Y4Pd3Ga (Pmm2, #25) by r2SCAN meta-GGA → bulk modulus 83 GPa
BaAgAu (P-6m2) by r2SCAN meta-GGA → bulk modulus 44 GPa
petalite (LiAlSi4O10) by r2SCAN meta-GGA → bulk modulus 53 GPa
AsSeBr (P2_1/m, #11) by vdW-DF3-opt2 → bulk modulus 24 GPa